| Compound | Theory | Remark | Result |
|---|---|---|---|
| R-3c LaAlO3(10-11) with an I4/mcm CoSn2(110) overlayer | r2SCAN+rVV10 | this method failed a lab check: work of separation | work of separation 0.81 J/m² |
| P6_3/mmc Tc(10-10) with a Fm-3m TiC(100) overlayer | r2SCAN+rVV10 | - | work of separation 3.82 J/m²; shortest distance across 2.11 Å; contact potential 0.04 eV |
| P4/mmm PdHg(101) on Fm-3m LiH(100) | r2SCAN+rVV10 | this method failed a lab check: work of separation | work of separation 0.69 J/m² |
| Pnma YF3(010) with a F-43m CdSe(110) overlayer | r2SCAN+rVV10 | - | work of separation 0.41 J/m²; shortest distance across 2.47 Å; interface dipole 0.16 eV |
| P4_2/mnm TaO2(101) with a P6_3/mmc Re(0001) overlayer, coincidence cell 2 | r2SCAN+rVV10 | - | work of separation 3.75 J/m²; shortest distance across 2.13 Å; contact potential 1.46 eV |
| R-3m MgAl2Se4(0001) on Fm-3m BaSe(100) | r2SCAN+rVV10 | - | work of separation 0.26 J/m²; shortest distance across 3.80 Å; interface dipole 0.01 eV |
| I4/mcm Zr2Ni(211) with a P4/mmm MnPt(110) overlayer | r2SCAN+rVV10 | - | work of separation 4.15 J/m²; shortest distance across 2.39 Å; contact potential 0.560 eV |
| Pmn21 Te2SO7(010) on R-3c AlF3(10-11) | r2SCAN+rVV10 | - | work of separation 0.52 J/m²; shortest distance across 1.88 Å; interface dipole -2.11 eV |
| P6_3mc GaN(11-20) with a P4_2/mbc SeO2(100) overlayer | r2SCAN+rVV10 | - | work of separation 0.667 J/m²; shortest distance across 1.83 Å; interface dipole -0.0330 eV |
| Pnma YCrO3(100) with a Pm-3m VIr3(110) overlayer | r2SCAN+rVV10 | this method failed a lab check: work of separation | work of separation 2.98 J/m² |
| film of La(001) on Hf-terminated orthorhombic perovskite-type SrHfO3(010) | r2SCAN+rVV10 | this method failed a lab check: a work of adhesion's change between two substrates | work of separation 1.84 J/m²; work of adhesion (at most twice the metal's surface energy) 1.68 J/m²; contact angle 0 degrees |
| P6_3/mmc WSe2(0001) with a Pnma GdScO3(110) overlayer | r2SCAN+rVV10 | - | work of separation 0.396 J/m²; shortest distance across 3.09 Å; interface dipole -0.206 eV |
| F-43m InAs(110) with an I4_1md TaAs(101) overlayer | r2SCAN+rVV10 | this method failed a lab check: work of separation | work of separation 1.84 J/m² |
| Pmc21 AlInN2(110) [wurtzite (10-10)] on P-3m1 SrZn2As2(10-11) | r2SCAN+rVV10 | - | work of separation 1.37 J/m²; shortest distance across 1.95 Å; interface dipole 0.32 eV |
| F-43m CdS(100) with a Pnnm In4Se3(010) overlayer | r2SCAN+rVV10 | - | work of separation 0.51 J/m²; shortest distance across 2.57 Å; interface dipole 0.61 eV |
| C2/m Nb6C5(11-1) with a Fm-3m Pt(111) overlayer | r2SCAN+rVV10 | - | work of separation 4.38 J/m²; shortest distance across 2.11 Å; contact potential 2.24 eV |
| Cu(111) on MgF2(100) (rutile structure) | r2SCAN+rVV10 | this method failed a lab check: a work of adhesion's change between two substrates | work of separation 0.37 J/m²; work of adhesion (at most twice the metal's surface energy) 0.37 J/m²; contact angle 143 degrees |
| Pm-3n V3Sn(110) with a Fm-3m Al(110) overlayer | r2SCAN+rVV10 | - | work of separation 4.60 J/m²; shortest distance across 2.48 Å; contact potential 0.457 eV |
| R-3c AlF3(0001) with an I4_1/amd Sn(110) overlayer | r2SCAN+rVV10 | this method failed a lab check: work of separation | work of separation 0.357 J/m² |
| P6_3/mmc WSe2(0001) with an Amm2 BaTiO3(100) overlayer | r2SCAN+rVV10 | - | work of separation 0.51 J/m²; shortest distance across 2.97 Å |
| P63mc CdSe(10-10) on I-42m Ag2BaGeS4(001) | r2SCAN+rVV10 | - | work of separation 0.50 J/m²; shortest distance across 2.66 Å; interface dipole 0.50 eV |
| R-3m Bi2Se3(0001) with a Fm-3m PbSe(111) overlayer | r2SCAN+rVV10 | - | work of separation 0.34 J/m²; shortest distance across 3.39 Å |
| P4_12_12 TeO2(101) with an I4_1/amd WB(001) overlayer | r2SCAN+rVV10 | this method failed a lab check: work of separation | work of separation 1.38 J/m² |
| R-3c Al2O3(0001) with a R-3m NaInSe2(01-12) overlayer | r2SCAN+rVV10 | - | work of separation 0.867 J/m²; shortest distance across 2.25 Å; interface dipole 0.193 eV |
| P21/m HfS3(001) on C2/c Nb2O5(100) | r2SCAN+rVV10 | - | work of separation 0.359 J/m²; shortest distance across 3.01 Å; interface dipole -0.620 eV |
| P-3m1 TiS2(0001) with a R-3m CdCl2(0001) overlayer | r2SCAN+rVV10 | - | work of separation 0.207 J/m²; shortest distance across 3.44 Å; interface dipole -0.171 eV |
| P6/mmm YSi2(10-11) with an I4/mmm In(110) overlayer, coincidence cell 4 | r2SCAN+rVV10 | - | work of separation 1.07 J/m²; shortest distance across 2.71 Å; contact potential 0.00121 eV |
| Pnma Ca3AsN(110) with a P6_3/mmc TlInS2(0001) overlayer | r2SCAN+rVV10 | - | work of separation 1.25 J/m²; shortest distance across 2.46 Å; interface dipole 0.832 eV |
| P-3m1 La2O3(0001) on Pm-3m TlBr(110) | r2SCAN+rVV10 | - | work of separation 0.51 J/m²; shortest distance across 2.53 Å; interface dipole -0.27 eV |
| I-43d Bi4Si3O12(110) with a F-43m InP(110) overlayer | r2SCAN+rVV10 | - | work of separation 0.558 J/m²; shortest distance across 1.63 Å; interface dipole 0.0959 eV |
| Pm-3n V3Ge(100) with an I4/mmm MoSi2(001) overlayer | r2SCAN+rVV10 | - | work of separation 4.13 J/m²; shortest distance across 2.41 Å; contact potential 0.93 eV |
| film of Cd(0001) on berlinite-type GaPO4(01−12) | r2SCAN+rVV10 | this method failed a lab check: a work of adhesion's change between two substrates | work of separation 0.52 J/m²; work of adhesion (at most twice the metal's surface energy) 0.52 J/m²; contact angle 82 degrees |